compound, symmetry, case, experimental value, functional, remark, result
Sr₂Cu₂ZnO₂S₂, I4/mmm, -, -, r2SCAN meta-GGA, -, frequency of the most intense IR-active phonon 301 cm^-1; intensity of the strongest IR band 1357 km/mol; infrared intensity sum 4086 km/mol; frequency of the highest polar LO mode 566 cm^-1
CdGa4Sb4Se, R3m, -, -, r2SCAN and r2SCAN+rVV10, -, high-frequency dielectric constant ε∞ 13.2; ionic permittivity 1.88; refractive index (RI) 3.63; linear birefringence 0.148; sub-bandgap reflectance 0.323; αel 54.5 Å³ per formula unit
Y-Ru-Zn compound Y₄RuZn, C2/c, -, -, r2SCAN meta-GGA, -, closest Y–Ru contact distance 2.73 Å; closest Y–Zn contact distance 3.05 Å
C7H5ClN2O2, P-1, -, -, r2SCAN+rVV10, -, hole effective mass mh* at 23° from [100] 1.3 m0; mh* (19° from b) 2.1 m0
BaCoTeO₅, C2/c, -, -, r2SCAN+U, -, Néel transition temperature 20 K; T_MFA 26 K; Curie-Weiss temperature θCW -26 K; magnon bandwidth W 5.2 meV; maximum magnon velocity v_max 3.0 km s⁻¹; slowest spin-wave velocity vsw 1.5 km s⁻¹
Ti-Al compound TiAl₂, I4₁/amd, at 15 GPa, -, vdW-DF-cx, -, density of states within about 0.4 eV of the Fermi energy 0.411 states/eV per atom
NaLiPo, P4/nmm, -, -, r2SCAN shifted to the HSE06 gap+SOC, -, n⊥c (λ = 589 nm) 2.73; refractive index for 589 nm light polarised parallel to the c-axis 2.78
Mg-Pt-Ga compound Mg₃Pt₁₂Ga, P4/mmm, -, -, r2SCAN meta-GGA, -, ρλ product along the least favorable axis 12.9 ×10⁻¹⁶ Ω m²
ruthenium aluminum silicide Ru₃Al₂Si₃, P1̄, "Al_Ru, 2i site at (0.37, 0.03, 0.23), under the growth conditions most favorable for the defect", -, r2SCAN with HSE06 band edges, further charges may be stable, E_form at the VBM (q = +1) 1.93 eV; E_form at the VBM (q = 0) 2.38 eV
Sr-Ni-Sn compound Sr₃Ni₄Sn₄, I4̄3m, -, -, r2SCAN meta-GGA, "metallic, and in good metals electrons carry most of the heat", Pugh ratio (K/G) 1.97; longitudinal elastic wave velocity (vl) 4.25 km s⁻¹; shear wave velocity 2.34 km s⁻¹; average elastic wave velocity vm 2.61 km s⁻¹; Debye characteristic temperature 275 K; amorphous limit of the lattice thermal conductivity 0.63 W/(m K)
Rb₂SrP₂O₆, C2/m, -, -, r2SCAN meta-GGA, -, E_hull 3 meV/atom; E_coh per atom 5.10 eV/atom; density 3.75 g/cc
silver indium germanide Ag₂InGe, Pmma, -, -, r2SCAN meta-GGA, -, density 8.21 g/cc; formation energy with respect to competing phases 103 meV/atom; E_coh per atom 2.94 eV/atom; D(EF) 0.24 per eV per atom
rhombohedral PdCoO₂(011̄5)/cubic MgTe₂(100), -, -, -, r2SCAN+rVV10 with HSE06 band edges, this method failed a lab check: a barrier's change between two metals on one substrate, Schottky barrier to the conduction band 1.23 eV; Schottky barrier to the valence band 0.514 eV
GaPaV2O8, Cmmm, -, -, r2SCAN meta-GGA, -, calculated energy band gap 0.85 eV
magnesium germanium nitride (MgGeN₂), Cm, "Co_Mg, 2a position, fractional coordinates 0, 0, 0, equilibrated with the crystal's decomposition phases", -, r2SCAN with HSE06 band edges, further charges may be stable, E_form at the VBM (q = +2) 0.85 eV; E_form at the VBM (q = +1) 0.66 eV; E_form at the VBM (q = 0) 1.62 eV; E_form at the VBM (q = -1) 5.06 eV
SnSe, Cmcm, -, -, r2SCAN+rVV10, -, Sn 5s electron count per atom (filled states) 1.8; band center ε_5s − E_VBM of occupied Sn states -6.05 eV; Sn 5p electron count per atom (filled states) 1.8; Se 4p electron count per atom (filled states) 4.5; band center ε_4p − E_VBM of occupied Se states -3.02 eV
radium zinc tungsten oxide Ra₂ZnWO₆, Fm3̄m, -, -, PET-MAD-S 1.6 (machine-learned potential), -, lowest zone-centre optic mode frequency (negative when imaginary) 112.4 cm^-1
Sr2ZnP2, Ibam, -, -, r2SCAN+rVV10, -, avg. on-site spring constant k of Sr 75 N/m; avg. on-site spring constant k of Zn 99 N/m; avg. on-site spring constant k of P 96 N/m
C₆H₁₄CuN₄O₁₂, P1̄, -, -, r2SCAN+rVV10 shifted to the HSE06 gap, -, direct absorption onset at α = 1 μm⁻¹ 5.19 eV; calculated optical absorption onset relative to Eg 0.91 eV; direct absorption onset at α = 10 μm⁻¹ 6.60 eV; α_dir(589 nm) 0.00 per μm; maximum theoretical PV efficiency for a 0.5-micrometer-thick absorber (direct absorption only) 0.0 %
Na3H5Se4O16, P-1, holes, -, r2SCAN+SOC, "The holes are so heavy that they may hop rather than move in bands, which the calculation assumes", Seebeck coefficient at 600 K and a carrier concentration of 1e+18 cm⁻³ 854 uV/K; Seebeck coefficient at 600 K and a carrier concentration of 1e+19 cm⁻³ 655 uV/K; Seebeck coefficient at 600 K and a carrier concentration of 1e+20 cm⁻³ 457 uV/K; Seebeck coefficient at 600 K and a carrier concentration of 1e+21 cm⁻³ 258 uV/K
cesium lithium neptunium chloride Cs₂LiNpCl₆, Fm3̄m, -, -, r2SCAN+U, -, onset of opposite-spin states below the top of the valence band 2.24 eV; conduction band edge splitting ΔEc between spin channels 0.78 eV
CsBiGeTe₃, P2₁/m, -, -, HSE06 hybrid DFT, -, "calculated direct band gap 1.40 eV; calculated Eg (with SOC) 0.78 eV; calculated direct gap Eg,dir with spin-orbit coupling included 1.01 eV"
ThFeAsN, P4/nmm, at 600 kelvin, -, r2SCAN meta-GGA, -, lattice thermal conductivity κL in the a direction 9.0 W/(m K); κph ∥ b 9.0 W/(m K); κ_lat (c axis) 1.9 W/(m K)
"Y₀.₅La₀.₅ScO₃/AgTaO₃ heterojunction, coherently strained to (001)-oriented AgTaO₃", -, -, -, a dielectric-dependent hybrid+SOC, this method failed a lab check: barrier for electrons, conduction band discontinuity ΔEc (positive if higher in AgTaO₃) -2.419 eV
ordered SiS₀.₅Se₁.₅, C2/m, ordered C2/m structure with 50% unlike-atom pairs, -, DFT-LDA, doubtful: it includes the strain energy of another functional's geometry, energy difference ΔE with respect to the Cm ordered configuration 0.346 meV/atom
cesium sodium iron arsenide CsNaFe₄As₄, P4/mmm, -, -, r2SCAN meta-GGA, -, density 5.17 g/cc; formation energy with respect to competing phases 37 meV/atom; E_coh per atom 3.51 eV/atom; D(EF) 0.39 per eV per atom
La-Hf-Ir-Zn compound LaHfIr₂Zn, I4̄m2, -, -, r2SCAN meta-GGA, -, spectral position of the reflectivity minimum 700 nm; reflectance at the local minimum of the reflection spectrum 50 %
non-crystalline Al₁₈.₆Si₁₈.₆O₅₇.₇N₅, -, -, -, r2SCAN+rVV10, a learned potential made the glass, Born effective charge averaged over Al atoms 2.75 e; Born effective charge averaged over N atoms -2.02 e; Born effective charge averaged over O atoms -1.74 e; Born effective charge averaged over Si atoms 3.19 e
ordered Cs₀.₇₅K₀.₂₅Cl, Cmmm, -, -, HSE06 hybrid DFT, -, calculated direct band gap 6.20 eV; calculated Eg (with SOC) 6.06 eV
bismuth scandium sulfide Bi₃ScS₆, R3̄, -, -, HSE06 hybrid DFT, -, mean atomic volume 26.5 Å³/atom
Nb-Mo-Mn compound Nb₆Mo₅Mn, Immm, -, -, r2SCAN meta-GGA, -, bulk modulus K 192 GPa
magnesium titanium trioxide (MgTiO₃), P4mm, -, MgTiO3 (R-3): band gap = 3.7 eV (298 K), HSE06 hybrid DFT, -, calculated energy band gap 4.69 eV